Calculated properties

- V₆Co₆C (Fd3̄m): GGA-PBE cell volume (104 atoms) 1181 Å³, volume per atom 11.36 Å³
- V₃FeAl₂C₂ (P3m1): PET-OMat-S (machine-learned potential) cell volume (8 atoms) 93.38 Å³, volume per atom 11.67 Å³
- ZnIr (Pm3̄m): PET-OMat-S (machine-learned potential) cell volume (Z = 1) 27.94 Å³
- Pb₆Hg₂S₃Se₅ (Pm): PET-OMAD-S (machine-learned potential) cell volume (16 atoms) 433.0 Å³, volume per atom 27.06 Å³